self-consistent phonons (a learned potential corrected by r2SCAN, on DFT's structure as the potential relaxed it when warm) run on CuScTe2 (space group P3m1), temperature: 300 finished: vibrational free energy at 300 K by SCPH in a potential corrected to r2SCAN = -46.3 meV per atom, vibrational entropy at 300 K by SCPH in a potential corrected to r2SCAN = 162.8 J/(mol K), temperature from which it is stable by SCPH in a potential corrected to r2SCAN = 0.0 K, anharmonicity σ, without zero-point motion, at 300 K by SCPH in a potential corrected to r2SCAN = 0.30
self-consistent phonons (a learned potential corrected by r2SCAN, on DFT's structure as the potential relaxed it when warm) run on Na5Mg7Ag2Sb7 (space group Pm), temperature: 300 finished: vibrational free energy at 300 K by SCPH in a potential corrected to r2SCAN = -40.8 meV per atom, vibrational entropy at 300 K by SCPH in a potential corrected to r2SCAN = 823 J/(mol K), temperature from which it is stable by SCPH in a potential corrected to r2SCAN = 0.0 K, anharmonicity σ, without zero-point motion, at 300 K by SCPH in a potential corrected to r2SCAN = 0.29
self-consistent phonons (a learned potential corrected by r2SCAN, on DFT's structure as the potential relaxed it when warm) run on LiSiBO4 (space group I-4), temperature: 300 finished: vibrational free energy at 300 K by SCPH in a potential corrected to r2SCAN = 95.7 meV per atom, vibrational entropy at 300 K by SCPH in a potential corrected to r2SCAN = 74.9 J/(mol K), temperature from which it is stable by SCPH in a potential corrected to r2SCAN = 0.0 K
self-consistent phonons (a learned potential corrected by r2SCAN, on DFT's structure as the potential relaxed it when warm) run on NaSiBO4 (space group I-4), temperature: 300 finished: vibrational free energy at 300 K by SCPH in a potential corrected to r2SCAN = 83.9 meV per atom, vibrational entropy at 300 K by SCPH in a potential corrected to r2SCAN = 93.8 J/(mol K), temperature from which it is stable by SCPH in a potential corrected to r2SCAN = 0.0 K
self-consistent phonons (a learned potential corrected by r2SCAN, on DFT's structure as the potential relaxed it when warm) run on CsTi2O3F3 (space group F-43m), temperature: 300 finished: vibrational free energy at 300 K by SCPH in a potential corrected to r2SCAN = 21.8 meV per atom, vibrational entropy at 300 K by SCPH in a potential corrected to r2SCAN = 213.3 J/(mol K), temperature from which it is stable by SCPH in a potential corrected to r2SCAN = 0.0 K